Calculated properties

| compound | symmetry | case | theory | remark | result |
|---|---|---|---|---|---|
| Mg2 P2 Zn1 | No. 156 | P-on-Zn antisite defect (P(Zn)) | r²SCAN with HSE06 band edges | - | number of unpaired electrons (q = +3) 0.00; number of unpaired electrons (q = +1) 0.00; number of unpaired electrons (q = -1) 0.00; number of unpaired electrons (q = -2) 1; number of unpaired electrons (q = -3) 0.00 |
| caesium hexafluorobismuthate | No. 148 | F interstitial (F(i)) | r²SCAN with HSE06 band edges | - | number of unpaired electrons (q = +1) 0.00; number of unpaired electrons (q = 0) 1; number of unpaired electrons (q = -1) 0.00 |
| B-tantalum(V) oxide | - | Y atom occupying a Ta lattice site (Y(Ta)) | r²SCAN with HSE06 band edges | further charges may be stable | number of unpaired electrons (q = 0) 0.00; number of unpaired electrons (q = -1) 1; number of unpaired electrons (q = -2) 0.00 |
| BaCu2GeSe4 | P3121 | N on Se's site, site 6c at 0.11 0.77 0.5 | r²SCAN+rVV10 with HSE06 band edges | - | number of unpaired electrons (q = 0) 1; number of unpaired electrons (q = -1) 0.00 |
| scandium oxysulphide | No. 194 | Cl atom occupying an O lattice site (Cl(O)) | r²SCAN with HSE06 band edges | further charges may be stable | number of unpaired electrons (q = +1) 0.00; number of unpaired electrons (q = 0) 1 |
| orthorhombic magnesium germanium nitride | - | Sb atom occupying a Ge lattice site (Sb(Ge)) | r²SCAN with HSE06 band edges | - | number of unpaired electrons (q = +1) 0.00; number of unpaired electrons (q = 0) 1; number of unpaired electrons (q = -1) 0.00 |
| Mg3TeO6 | R-3 | interstitial H | r²SCAN with HSE06 band edges | - | number of unpaired electrons (q = +1) 0.00; number of unpaired electrons (q = 0) 1; number of unpaired electrons (q = -1) 0.00 |
| Ag1 Ga1 S1 Se1 | No. 24 | vacancy on the S sublattice (V(S)) | r²SCAN with HSE06 band edges | - | number of unpaired electrons (q = +2) 0.00; number of unpaired electrons (q = 0) 0.00; number of unpaired electrons (q = -1) 1 |